Simulation summary

According to DFT (r2SCAN), Ge3Si3N8 in P31c, no. 159 has a unit cell volume of 317.2 Å³ and a number of atoms in the cell of 28.

At the DFT (r2SCAN) level, MnIr3Al4 in Pmmm shows a unit cell volume of 107.7 Å³ and a number of formula units Z of 1.

At the MACE-MPA-0 (machine-learned potential) level, Ti3O in Cmcm, no. 63 shows a unit cell volume of 232.6 Å³, a number of atoms in the cell of 16 and a volume per atom of 14.54 Å³.

According to r²SCAN+rVV10, Na3Pb2NbSe6 in C2/m, no. 12 has a unit cell volume of 604.6 Å³, a number of formula units Z of 2 and a volume per atom of 25.19 Å³.

According to r²SCAN+U, CsFe2AuO5 in Pmma, no. 51 has a unit cell volume of 304.7 Å³, a number of formula units Z of 2 and a volume per atom of 16.93 Å³.

At the DFT (r2SCAN) level, Ga4AlSb2As3 in R3m, no. 160 shows a unit cell volume (hexagonal axes, 30 atoms) of 758.6 Å³ and a volume per atom of 25.29 Å³.

At the r²SCAN+rVV10 level, zirconyl oxalate in C2/c, no. 15 shows a unit cell volume (32 atoms) of 398.1 Å³.

At the DFT (r2SCAN) level, Ba3ZnO in Pm-3m, no. 221 shows a unit cell volume (Z = 1) of 162.6 Å³.